First-principles data

crystal; space group; system; theory; remark; result
Ni6Zn5Ge; Immm, No. 71; -; DFT-r2SCAN; -; "electron occupation of the 4p subshell per germanium atom 3.5; Ge 4p-band center vs. E_F (occupied states) -4.92 eV"
stannite Cu2ZnGeS4; -; -; r2SCAN + SOC; The undoped crystal's own electrons and holes change the coefficient by 10 μV/K or more up to 10¹⁹ per cm³ at 900 K, and the second set's often at heavier doping and lower temperature too. Those values hang on the gap, and on giving electrons and holes the same relaxation time. r2SCAN usually makes a gap too narrow. HSE06 gives these bands a gap of 1.64 eV; "Seebeck coefficient S_a of the undoped material at 600 K -392 μV/K; Seebeck coefficient S_a of the undoped material at 900 K -256 μV/K; undoped c-axis Seebeck coefficient at 600 K -371 μV/K; undoped c-axis Seebeck coefficient at 900 K -213 μV/K"
interfacial Ga occupying an Ge-or-Si site in the CoSi2(001)/Si0.5Ge0.5(001) contact; -; 1.62×10¹⁴ cm⁻²; DFT-HSE06; "another sort of site lies lower; the contact is strongly strained; an idealized interface; the same calculation in r2SCAN failed its lab check"; "E_rel (Si site, Si0.5Ge0.5 interior, main interface site = 0) 0.56 eV; solute energy measured from the principal interface site (substitutional for Si, third Si0.5Ge0.5 atomic plane) 0.36 eV; energy difference ΔE (Si site in the 2nd CoSi2 atomic plane minus main interfacial site) 0.00 eV; E_rel (Si site, CoSi2 interior, main interface site = 0) 0.55 eV"
Mn4CuTe8; F-43m, No. 216; -; DFT-r2SCAN; -; "C44 18.40 GPa; largest atomic spin magnetic moment 3.891 μB; Poisson's ratio ν_H in the Hill approximation 0.308; v_L (polycrystal) 3.160 km s⁻¹; transverse sound velocity v_t of the polycrystalline aggregate 1.666 km s⁻¹; elastic-constant Debye temperature T_D 185.4 K"
Ti3P; I-4, No. 82; -; DFT-r2SCAN; -; "400–700 nm absorption cross section per volume of a sphere in water in the small-particle limit 16 μm²/μm³; 700–1350 nm absorption cross section per volume of a sphere in water in the small-particle limit 4.4 μm²/μm³"
Pd2CuIn; P4/mmm; +2% biaxial strain in the (110) plane, other dimensions held; DFT-r2SCAN; doubtful; "mean Fermi speed 5.920 10⁵ m/s; strain energy per atom 12.29 meV atom⁻¹"
CoPt2Se6; C2/m, No. 12; -; r2SCAN+rVV10; -; DOS at E_F with SOC 0.34 per eV per atom
Ba2MnAs2; Ibam, No. 72; -; r2SCAN+rVV10; -; "percentage change in lattice constant a for a volume change of 1% 0.35; Δb/b (%) per 1% ΔV/V 0.33; percent expansion of the c axis for 1% volume expansion 0.32"
half-Heusler HfPdSn; F-43m, No. 216; 300 K; DFT-r2SCAN; -; "κ_lat 15 W/m·K; isotopically pure κ_ph 16 W/m·K; lattice thermal conductivity at a grain size of 100 nm 8.4 W/m·K; thermal diffusivity due to phonons 8.2 mm²/s; C_V 1.89 MJ/(m³ K); anharmonic linewidth/frequency (heat-capacity-weighted, %) 0.58"
Rh3Ni2Pt2; Cmcm; -; DFT-PBEsol; -; E_form -0.01 eV per atom
PuPt2Si2; P4/nmm, No. 129; (001) biaxial strain, ε = +1%; PET-OMat-S (machine-learned potential); not the ground state; "strain energy per atom 1.534 meV atom⁻¹; mean biaxial stress (tension positive) 1.364 GPa"
La3Al5S12; Ia-3d; -; DFT-r2SCAN; -; "average on-site IFC (La) 121 N/m; average on-site IFC (Al) 165 N/m; average on-site IFC (S) 131 N/m"